First-principles data

Task: estimate the DFT-r2SCAN result for LiTi3P4 (#12).
Answer: total magnetic moment per atom 0.0 μB per atom